{"compound": "TiTaW2Mo4", "space_group": "P4/mmm", "method": "AM05", "cell volume V [Å³]": 124.0, "number of formula units Z": 1}
{"compound": "CaHg5", "space_group": "F-43m, no. 216", "method": "PBE+D4", "cell volume V (24 atoms) [Å³]": 616.2}
{"compound": "Mg2Zn4Se5Te", "space_group": "Cm, no. 8", "method": "PBEsol", "cell volume V [Å³]": 589.5, "number of atoms in the cell": 24, "volume per atom [Å³]": 24.56}
{"compound": "Na3Mn2OsO6", "space_group": "Fddd", "method": "r2SCAN", "cell volume V [Å³]": 1061, "number of atoms in the cell": 96}
{"compound": "InGaSc5Sb7", "space_group": "R3m, no. 160", "method": "PET-OMat-S (machine-learned potential)", "cell volume V (hexagonal axes, Z = 3) [Å³]": 1486}
{"compound": "MgHfNiPd", "space_group": "Cmm2", "method": "PBEsol", "cell volume V [Å³]": 387.0, "number of formula units Z": 6}
{"compound": "(VO)2P2O7", "space_group": "Pbcn", "method": "r²SCAN+U", "cell volume V (Z = 4) [Å³]": 595.4, "volume per atom [Å³]": 11.45}
{"compound": "Ta5Ga3", "space_group": "I4/mcm, no. 140", "method": "PBE", "cell volume V (32 atoms) [Å³]": 542.1, "volume per atom [Å³]": 16.94}
{"compound": "BaAuCd3", "space_group": "I4mm, no. 107", "method": "r²SCAN+SOC", "cell volume V [Å³]": 269.3, "number of atoms in the cell": 10}
{"compound": "Ba3Y4O9", "space_group": "R3", "method": "PBEsol", "cell volume V (hexagonal axes, 48 atoms) [Å³]": 800.4}
{"compound": "Si7AsH7", "space_group": "P1", "method": "r²SCAN+rVV10", "cell volume V (15 atoms) [Å³]": 229.8}
{"compound": "Sr3Pt", "space_group": "P6322, no. 182", "method": "r2SCAN", "cell volume V (8 atoms) [Å³]": 339.9}
{"compound": "CaScRh2", "space_group": "P4/mmm, no. 123", "method": "OFR2", "cell volume V [Å³]": 71.18, "number of atoms in the cell": 4}
{"compound": "Ca2Ta2O7", "space_group": "C2/m, no. 12", "method": "r²SCAN+D3(BJ)", "cell volume V [Å³]": 349.1, "number of formula units Z": 2, "volume per atom [Å³]": 15.87}
{"compound": "La4Ti3O12", "space_group": "R-3, no. 148", "method": "r²SCAN+D3(BJ)", "cell volume V (hexagonal axes) [Å³]": 694.9, "number of atoms in the cell": 57, "volume per atom [Å³]": 12.19}
{"compound": "Sr16SnSi7O32", "space_group": "P1", "method": "r²SCAN0", "cell volume V [Å³]": 791.3, "number of formula units Z": 1}
{"compound": "omeiite (OsAs2)", "space_group": "Pnnm", "method": "PBE", "cell volume V [Å³]": 104.5, "number of formula units Z": 2}
{"compound": "Pr2Ni12As7", "space_group": "P-6, no. 174", "method": "r2SCAN", "cell volume V (Z = 1) [Å³]": 294.0}
{"compound": "Rb2Ta3Ru8In2Sn5", "space_group": "P4/mmm, no. 123", "method": "r²SCAN+rVV10", "cell volume V (Z = 1) [Å³]": 376.0}
{"compound": "cubic CsPbI3", "method": "AM05", "cell volume V (Z = 1) [Å³]": 253.6}
{"compound": "beta-MoSi2", "space_group": "P6222", "method": "LDA", "cell volume V [Å³]": 117.1, "number of formula units Z": 3, "volume per atom [Å³]": 13.01}
{"compound": "Sr2CaBN3", "space_group": "P4/mmm, no. 123", "method": "MACE-MPA-0 (machine-learned potential)", "cell volume V [Å³]": 119.2, "number of atoms in the cell": 7}
{"compound": "ZnSb2", "space_group": "Pa-3, no. 205", "method": "PET-OMat-S (machine-learned potential)", "cell volume V [Å³]": 304.6, "number of atoms in the cell": 12}
{"compound": "Rb2Pt", "space_group": "Fm-3m, no. 225", "method": "rev-vdW-DF2", "cell volume V [Å³]": 479.3, "number of formula units Z": 4}